Calculated properties

Compound; Symmetry; Method; Remark; Result
Si: silicon with 1 F, 1 Sb and 1 Si added, structure 2b91be; -; r2SCAN; -; net change in energy since the start -1.63 eV
Ag2VO4; Cmcm; r2SCAN; the magnetic order is undecided; "highest magnetic moment on any atom 0.32 Bohr magnetons; Js 0.00 T; Fermi-level spin polarization magnitude 0.0 %; ferromagnetic stabilization energy relative to the lowest competing magnetic order -3 meV per magnetic atom"